DFT results

PdCuGa in I4mm by WC -> cell volume (Z = 2) 81.25 Å³
Ca$_{2}$YMg$_{3}$ in P4/mmm by r2SCAN meta-GGA -> cell volume V (Z = 1) 180.3 Å³, volume per atom 30.05 Å³
Cr$_{2}$NiIn in Cmm2 by r2SCAN meta-GGA -> unit cell volume (Z = 24) 1461 Å³
KNaMg$_{2}$Sn$_{4}$O$_{10}$F$_{2}$ in C2/m by DFT (PBEsol) -> volume of the conventional unit cell 632.7 Å³, number of formula units Z 2
InAlPAs in P3m1 by PET-MAD-S 1.6 (machine-learned potential) -> cell volume (8 atoms) 194.3 Å³
HfZrO$_{4}$ in P$\bar{4}$m2 by PET-OMAD-S (machine-learned potential) -> cell volume V 65.85 Å³, number of atoms in the cell 6
Cs2PdF4 in P42/mnm by r²SCAN+rVV10 -> volume of the conventional unit cell 324.8 Å³, number of formula units Z 2, volume per atom 23.20 Å³
WMo$_{2}$Si$_{6}$ in C222 by DFT (PBEsol) -> volume of the unit cell (Z = 2) 238.8 Å³
HfZrCo$_{2}$Cd in C2 by r2SCAN meta-GGA -> conventional cell volume 165.9 Å³, number of formula units Z 2
TiMoN$_{2}$ in P$\bar{6}$m2 by DFT (PBE) -> cell volume 39.69 Å³, number of atoms in the cell 4
CrPtGa in P3m1 by HSE06 hybrid DFT -> cell volume 91.02 Å³, number of atoms in the cell 6, volume per atom 15.17 Å³
MgCu2-type SrPt$_{2}$ by DFT (PBE) -> cell volume (24 atoms) 490.8 Å³
CoReS$_{4}$ in Cmmm by r2SCAN meta-GGA -> cell volume V 199.9 Å³, number of atoms in the cell 12
In4Ga2PSb5 in P3m1 by DFT (PBEsol) -> cell volume (Z = 1) 371.6 Å³, volume per atom 30.97 Å³
CaCu2SiS4 in I-42m by SevenNet-0 (machine-learned potential) -> unit-cell volume (16 atoms) 316.2 Å³, volume per atom 19.76 Å³
TiMoCo2Al4 in Pmm2 by MACE-MPA-0 (machine-learned potential) -> volume of the conventional unit cell (Z = 1) 112.9 Å³